According to GFN1-xTB (tight binding), Ga₄BP₅ (space group I4̄m2) has a cell volume V (20 atoms) of 406.3 Å³.
According to DFT-r2SCAN, HgCdSiTe₄ (space group P4̄2₁m) has a conventional cell volume (14 atoms) of 486.9 Å³.
According to rev-vdW-DF2, Ge₅S₄Se₆ (space group C2/m) has a cell volume of 652.3 Å³ and a number of formula units Z of 2.
According to DFT-r2SCAN, Heusler Rh2MnGe (space group Fm-3m) has a unit cell volume (Z = 4) of 221.0 Å³.
According to PET-OMat-S (machine-learned potential), Al₆P₄SbAs (space group Cm) has a conventional cell volume of 543.2 Å³ and a number of formula units Z of 2.
At the PET-OMat-S (machine-learned potential) level, rutile SnO2 (space group P42/mnm) shows a volume of the unit cell of 75.77 Å³ and a number of formula units Z of 2.
According to DFT-r2SCAN, InAlO3 (space group P63/mmc) has a unit cell volume of 108.7 Å³, a number of atoms in the cell of 10 and a volume per atom of 10.87 Å³.
According to SevenNet-l3i5 (machine-learned potential), C54 TiSi2 (space group Fddd) has a unit-cell volume (Z = 8) of 340.1 Å³.
At the PBE+U level, TiMn₃Ag₂O₈ (space group Cmc2₁) shows a unit cell volume of 681.5 Å³ and a number of atoms in the cell of 56.
At the r²SCAN+U level, monoclinic NaVO(PO₄) shows a unit cell volume of 351.7 Å³ and a number of formula units Z of 4.
According to r²SCAN+rVV10, Ba3InSe4Br (space group I4/mcm) has a unit cell volume (Z = 4) of 1125 Å³ and a volume per atom of 31.25 Å³.
According to r²SCAN+rVV10, TeSeO₆ (space group R3̄) has a unit cell volume (hexagonal axes) of 247.2 Å³ and a number of atoms in the cell of 24.
According to DFT-PBEsol, K₂Mo₂O₇ (space group P1̄) has a unit-cell volume (22 atoms) of 348.3 Å³ and a volume per atom of 15.83 Å³.
According to DFT-r2SCAN, Mg₂RuAl (space group Cmcm) has a cell volume (16 atoms) of 279.5 Å³ and a volume per atom of 17.47 Å³.
According to DFT (LDA), Sc₄AsS₃ (space group I4/mmm) has a unit cell volume of 275.4 Å³ and a number of formula units Z of 2.
At the PBE+D3 level, InGaSe₂ (space group P6̄m2) shows a volume of the unit cell of 220.7 Å³ and a number of formula units Z of 2.
At the DFT-PBEsol level, Ge3Si5 (space group P3m1) shows a unit-cell volume of 168.6 Å³ and a number of formula units Z of 1.
At the DFT-r2SCAN level, Ga₄Al₁₂As₁₅Te (space group I4̄3m) shows a volume of the conventional unit cell (Z = 2) of 1486 Å³.
According to DFT-PBE, pyrite-type PtBi2 (space group Pa-3) has a unit cell volume (Z = 4) of 318.7 Å³.
At the DFT-PBE level, CdBe₃S₂Se₂ (space group P3m1) shows a unit cell volume of 148.6 Å³ and a number of atoms in the cell of 8.
At the DFT-PBE level, CrFeB8 (space group C2/m) shows a cell volume of 147.2 Å³ and a number of formula units Z of 2.
At the DFT (LDA) level, Si₄SSe₇ (space group C2) shows a unit-cell volume of 574.4 Å³ and a number of formula units Z of 2.
At the DFT-HSE06 level, Cs₃Cu₂AlSn₂S₈ (space group P422) shows a volume of the conventional unit cell of 981.8 Å³, a number of atoms in the cell of 32 and a volume per atom of 30.68 Å³.
At the PBEsol+SOC level, BiNbO₄ (space group Cmmm) shows a unit cell volume (Z = 2) of 168.5 Å³.